First-principles data

HSE06 hybrid DFT gives green phase BaEr<sub>2</sub>CuO<sub>5</sub> (remark: 4f moments left out) a sizes of the largest moments within atomic spheres (Cu) of 0.71 μB.
r2SCAN meta-GGA gives HfPd2Au6 (C2/m) a bulk modulus of 160 GPa.
r²SCAN+rVV10 predicts that the neutral V<sub>Pt</sub> defect (site 1 of 4) in MnPt<sub>9</sub>Sn<sub>2</sub> (P4/mmm, no. 123) (24-atom host supercell, chemical potentials taken from the elemental phases) (remark: doubtful: it includes the strain energy of another functional's geometry) has a formation energy of 2.33 eV.
r²SCAN with HSE06 band edges gives the La<sub>Sr</sub> defect in Ba<sub>4</sub>SrO<sub>5</sub> (I4/m, no. 87) (in the growth environment that most promotes this defect) a formation energy with Fermi level at valence band top (charge +1) of -3.56 eV and a formation energy with Fermi level at valence band top (charge 0) of -0.07 eV.
r²SCAN+rVV10 shifted to the HSE06 gap gives C<sub>13</sub>H<sub>12</sub>Cl<sub>3</sub>N<sub>3</sub>Zn (P-1, no. 2) a refractive index at 589 nm (at 8° from a) of 1.63, a refractive index at 589 nm (at 32° from b) of 1.96 and a refractive index at 589 nm (at 35° from c) of 2.93.
r2SCAN meta-GGA gives barringerite (Fe<sub>2</sub>P) a plasma frequency of 2.10 eV, a rms Fermi velocity of 2.09 ×10⁵ m/s, a resistivity times mean free path of 28.1 ×10⁻¹⁶ Ω m², a lowest plasma frequency of 1.87 eV, a highest plasma frequency of 2.21 eV and a resistivity times mean free path along best axis of 27.1 ×10⁻¹⁶ Ω m².
r²SCAN+rVV10 with HSE06 band edges predicts that the tetragonal ZnGa<sub>2</sub>Se<sub>4</sub>(100)/cubic FeS<sub>2</sub>(100) heterojunction has a valence offset (film less substrate) of -0.05 eV and a conduction offset (film less substrate) of 0.14 eV.
r²SCAN+rVV10 gives Cu(111) on YOF(0001) (remark: this method failed a lab check: a work of adhesion's change between two substrates) a work of separation of 0.480 J/m², a work of adhesion (at most twice the metal's surface energy) of 0.483 J/m² and a contact angle of 138 degrees.
PBEsol on HSE06 bands + spin-orbit coupling predicts that electrons in the conduction band of InSiTe<sub>3</sub> (P-31m, no. 162) has a highest phonon energy of 60 meV.
HSE06 + spin-orbit coupling gives electrons in the conduction band of SrGa<sub>2</sub>Te<sub>4</sub> (I422, no. 97) a highest power factor over relaxation time (300 K) of 1.9 ×10¹⁰ W/(m K² s), a highest power factor over relaxation time (600 K) of 5.2 ×10¹⁰ W/(m K² s) and a highest power factor over relaxation time (900 K) of 9.3 ×10¹⁰ W/(m K² s).
HSE06 hybrid DFT gives TeSe<sub>2</sub> (R-3m, no. 166) an electronic permittivity of 19.1, a refractive index of 4.37, a birefringence of 1.717, a reflectance below the gap of 0.394 and an electronic polarisability of 17.2 Å³ per formula unit.
r2SCAN meta-GGA predicts that AgScSeS (R3m, no. 160) has a calculated band gap of 1.34 eV.
r2SCAN meta-GGA predicts that gamma-BaAlF<sub>5</sub> has a refractive indices for light polarised (along b) of 1.483, a refractive indices for light polarised (at θ = 29° from z and φ = 180° from x) of 1.488 and a refractive indices for light polarised (at θ = 61° from z and φ = 0° from x) of 1.492.
r²SCAN+rVV10 gives tetragonal HfO<sub>2</sub>(001) on a hexagonal WC(10-10) substrate (remark: an idealized interface; this method failed its lab check) an inverse interface capacitance with relaxed ions of -0.7 m²/F and an added equivalent oxide thickness with relaxed ions of -0.2 Å.
r²SCAN+D3(BJ)-ATM predicts that V2Pd2GeSi (Pmc21) has a density of states within about 0.4 eV of the Fermi level of 0.668 states/eV per atom, a spin polarisation near the Fermi level of 23.72 % and a largest spin moment on one atom of 1.419 μB.
r²SCAN shifted to the HSE06 gap gives K<sub>3</sub>Tl<sub>3</sub>CoO<sub>8</sub> (R-3m, no. 166) a calculated onset above band gap of 1.02 eV, an onset of direct absorption at 10 per μm of 3.18 eV, a direct absorption at 589 nm of 0.30 per μm and an efficiency of an ideal solar cell 0.5 μm thick by direct absorption of 8.5 %.